Simulation summary

LuMoN3 (Pna21)
functional: r2SCAN+rVV10
magnetization M: 0.00 μ_B/atom

Mo3Re (R-3m)
functional: DFT-r2SCAN
magnetization M: 0.00 μ_B/atom

AlLi5MgSn (R3m)
functional: DFT-r2SCAN
magnetization M: 0.00 μ_B/atom

Hg13Li2Mn2O3 (C2/m)
functional: DFT-r2SCAN
magnetization M: 0.00 μ_B/atom

Ge2O6Si (C2)
functional: DFT-PBE
magnetization M: 0.00 μ_B/atom

CdPtSc (Cmcm)
functional: DFT-PBEsol
magnetization M: 0.00 μ_B/atom

Nb4Si3Ti (I4/mcm)
functional: DFT-r2SCAN
magnetization M: 0.00 μ_B/atom

GeLi2Te3 (Imm2)
functional: DFT-HSE06
magnetization M: 0.00 μ_B/atom

SbSeI (F-43m)
functional: r2SCAN+rVV10
magnetization M: 0.00 μ_B/atom

AgNO3 (lunar caustic) (P21/m)
functional: DFT-r2SCAN
magnetization M: 0.00 μ_B/atom

Be2CoNi (F-43m)
functional: DFT-r2SCAN
magnetization M: 0.00 μ_B/atom

Bi2LiO6Sb (R3)
functional: DFT-HSE06
magnetization M: 0.00 μ_B/atom